With r2SCAN+rVV10, we obtain for monoclinic C14H11CsO4 (C2/c, no. 15) a Cs 5p PDOS per atom integrated over occupied states of 6.0, an occupied Cs 5p band center relative to the valence band maximum of -5.73 eV, a H 1s PDOS per atom integrated over occupied states of 0.7, an occupied H 1s band center relative to the valence band maximum of -5.22 eV, a C 2p PDOS per atom integrated over occupied states of 2.7 and an occupied C 2p band center relative to the valence band maximum of -4.08 eV.
With a learned potential, we obtain for a-Al0.71Si0.24Y0.05Ox a ρ of 2.879 g/cm³, an atomic number density of 80.738 atoms/nm³ and an average cation coordination number of 4.420.
Calculations on orthorhombic FePb2 (Fmmm, no. 69) with DFT-PBEsol yield a formation energy from the elements of 0.30 eV per atom.
Calculations on C13H8BrI2NO (P-1) with r2SCAN+rVV10 yield an E above hull of 302 meV per atom, a cohesive energy of 5.02 eV per atom, a mass density of 2.56 g/cm³ and a formation energy per atom including spin-orbit coupling of 0.013 eV per atom.
With DFT (r2SCAN), we obtain for monoclinic CuAu2ZnAl (P21/m, no. 11) an electronic density of states N(E_F) with SO coupling of 0.19 per eV per atom.
With DFT (r2SCAN), we obtain for tetragonal FeNi9Pd2 (P4/mmm, no. 123) an average DOS within approximately ±0.4 eV of the Fermi level of 0.937 states/eV per atom, a near-E_F spin polarization of -70.00 % and a highest spin magnetic moment among all atomic sites of 3.133 μ_B.
Calculations on orthorhombic ZrRhPdAu (Pmmm, no. 47) with DFT (r2SCAN) yield an electronic density of states N(E_F) with SO coupling of 0.14 per eV per atom.
With r2SCAN+rVV10, we obtain for Nb(110) on PtCoO2(11−20) (delafossite structure) an interfacial distance of 1.72 Å.
With r2SCAN+rVV10, we obtain for amorphous Ga19Ge14Te67 (remark: a learned potential made the glass; this method failed its lab check; its conductivities tend to be low) a vibrational thermal conductivity at 600 K in the Allen–Feldman model of 0.137 W/m·K.
With hybrid DFT (HSE06), we obtain for cubic In4Ni4Bi3Sb (P-43m, no. 215) an incompressibility of 84 GPa.
Calculations on tetragonal K2ZnO2 (I4/mmm, no. 139) with DFT-PBEsol yield a formation energy from the elements of -1.34 eV per atom.
With DFT (r2SCAN), we obtain for cubic Hf3TiC4 (Pm-3m, no. 221) a mass density of 10.95 g/cm³, a formation energy with respect to competing phases of 47 meV per atom, a cohesive energy of 7.79 eV per atom and an electronic DOS g(E_F) of 0.12 per eV per atom.
With DFT-PBEsol, we obtain for BaAg2VTeS2Se (P1) a formation energy from the elements of -0.74 eV per atom.
With r2SCAN+U, we obtain for tetragonal MnGe2O6 (P42/mnm, no. 136) an E above hull of 0.0 meV per atom and a mass density of 5.87 g/cm³.
With r2SCAN+rVV10, we obtain for monoclinic C7H7ClN2 (Cc, no. 9) a rigidity modulus of 7.9 GPa, a Young's modulus of 20.5 GPa, a Poisson's ratio ν of 0.30, a mass density of 1.51 g/cm³, an inverse volume compressibility of 16.1 GPa and a universal elastic anisotropy (A_U) of 1.9.
With DFT (r2SCAN), we obtain for orthorhombic Cu2MnCr3S8 (Pmna, no. 53) a single-crystal elastic constant C44 of 43.0 GPa, a single-crystal elastic constant C55 of 43.2 GPa and a single-crystal elastic constant C66 of 39.0 GPa.
With DFT (r2SCAN), we obtain for monoclinic Sc4SiTe3 (P2/c, no. 13) a rigidity modulus of 40.7 GPa, a Young's modulus of 101 GPa, a Poisson's ratio ν of 0.25, a mass density of 5.02 g/cm³, an inverse volume compressibility of 66.7 GPa and a universal elastic anisotropy (A_U) of 0.36.
With DFT (r2SCAN), we obtain for orthorhombic Sc2PdSe (Cmcm, no. 63) an average volume of scandium atoms by Bader partitioning of 11.4 Å³, an average volume of palladium atoms by Bader partitioning of 27.5 Å³ and an average volume of selenium atoms by Bader partitioning of 28.4 Å³.
With DFT (r2SCAN), we obtain for orthorhombic Y4AuS3 (Cmmm, no. 65) an ε″ (interband, 3 eV) of 5.0 and an ε″ (interband, 5 eV) of 4.9.
Calculations on TiTa2AgZnSn2Ge (P4bm) with DFT (r2SCAN) yield a site magnetic moment (max.) of 0.63 μ_B, a μ_0M_s of 0.02 T and a modulus of the electron spin polarization P(E_F) of 2 %.
Calculations on monoclinic NbV2Se6 (C2/m, no. 12) with r2SCAN+rVV10 yield a DOS at E_F of 0.50 per eV per atom.
Calculations on tetragonal MgHgGe2P4 (I-4, no. 82) (+1.2% [001] uniaxial strain) with hybrid DFT (HSE06) yield an atomic volume of 22.2 Å³ per atom.
Calculations on orthorhombic Ca5Ge3O (Fmmm, no. 69) with DFT-PBEsol yield a unit cell dimension a of 10.84 Å, a lattice constant b of 10.86 Å and a cell parameter along the c axis of 14.56 Å.
With r2SCAN+rVV10, we obtain for tetragonal SrSe3 (P-4, no. 81) a calculated band gap of 1.38 eV.
Calculations on monoclinic CuMnP2S6 (C2, no. 5) with r2SCAN+rVV10 yield a closest P–S contact distance of 2.01 Å, a closest Cu–S contact distance of 2.42 Å and a closest Mn–S contact distance of 2.51 Å.
Calculations on cubic V2WTi (Fm-3m, no. 225) (at 3 GPa) with DFT-PBEsol yield an average DOS within approximately ±0.2 eV of the Fermi level of 1.687 states/eV per atom and a Fermi velocity averaged over the Fermi surface of 3.849 10⁵ m/s.
With r2SCAN+rVV10 with HSE06 band edges, we obtain for AlN (10-10)/InGa3N4 (010) [wurtzite (11-20)], fit 2 a valence band offset of AlN with respect to InGa3N4 of -0.862 eV and a conduction band offset of AlN with respect to InGa3N4 of 2.59 eV.
Calculations on trigonal Bi3Mn4O12(NO3) (P312, no. 149) with r2SCAN+U+rVV10 yield a centroid of the Bi-projected phonon DOS of 106 cm^-1, a centroid of the Mn-projected phonon DOS of 347 cm^-1, a centroid of the N-projected phonon DOS of 920 cm^-1 and a centroid of the O-projected phonon DOS of 453 cm^-1.
With DFT (r2SCAN), we obtain for monoclinic K2Li3Br5 (C2/m, no. 12) an atomic volume of 27.1 Å³ per atom.
With r2SCAN+rVV10, we obtain for monoclinic C6H11Cl3O2 (P21, no. 4) an effective mass of electrons of 13.00 m0.
With DFT (r2SCAN), we obtain for the (11-20) facet of trigonal SrZn2F6 (P-31m, no. 162) (terminated by 2 F over F) an E_SS − E_V (filled surface states) of 0.43 eV and an azimuthally averaged tensile surface stress of 0.5 N/m.
With DFT (r2SCAN), we obtain for orthorhombic Cs3F5 (Fdd2, no. 43) a conduction-band density-of-states effective mass of 15 m0, an electron effective density of states (Nc) at 300 K of 1.4e+21 cm^-3, an energy offset of the next same-spin conduction band of 0.00 eV, a hole effective mass of 27 m0, a hole DOS mass m_dh of 15 m0 and a hole effective density of states (Nv) at 300 K of 1.5e+21 cm^-3.